DFT results

Mg2CdHgTe4 (space group I-4), neutral Te_i, 32-atom supercell, elemental reference states by hybrid DFT (HSE06) (remark: doubtful: it includes the strain energy of another functional's geometry) => ΔEf 1.65 eV
Cmcm TiSi2(001)/I-42d CuAlSe2(101) Schottky contact by r2SCAN+rVV10 with HSE06 band edges (remark: this method failed a lab check: a barrier's change between two metals on one substrate) => electron Schottky barrier 1.12 eV, hole Schottky barrier 1.19 eV
Bi2InCrO6 (space group P21/c) by r2SCAN+U => hole effective mass at 5° from the c* axis 1.6 m_0, effective hole mass parallel to b 2.9 m_0, effective mass of holes at 5° to the a-axis 4.2 m_0
Ta3W2SiB2(112) (space group I4cm) by DFT (r2SCAN) => surface energy per unit area 3.12 J m⁻²
Sr3P4 (space group Fdd2), Ge_P, Wyckoff position 16b at (0.08, 0.5, 1.0), most favourable chemical potential limit for the defect by r2SCAN+rVV10 with HSE06 band edges => ΔHf (EF = E_VBM + Eg/2) 0.99 eV
V6NiPt3 (space group Amm2) by DFT (r2SCAN) => mean Pt–neighbor distance (12 nearest neighbors) 2.675 angstrom
FrICl6 (space group R-3m) by r2SCAN+rVV10 => hull distance 13 meV atom⁻¹, calculated density 3.67 g/cc, DFT+SOC formation energy -0.841 eV/atom
cesium acetylide (space group P-62m) by DFT (r2SCAN) => number of electrons in occupied 5p states per Cs atom 5.9, cesium 5p band centre (filled states only, valence band top at zero) -8.39 eV, number of electrons in occupied 2p states per C atom 3.3, carbon 2p band centre (filled states only, valence band top at zero) -1.25 eV